Computed values

- ruthenium gallium arsenide (Ru<sub>2</sub>GaAs) (space group P4/mmm, No. 123): r2SCAN formation energy relative to the convex hull 98 meV atom⁻¹, E<sub>coh</sub> 4.81 eV atom⁻¹, DOS at the Fermi level 0.23 per eV per atom, bare linear specific-heat coefficient γ<sub>b</sub> 2.20 mJ/(mol K²), mass density 10.5 g/cc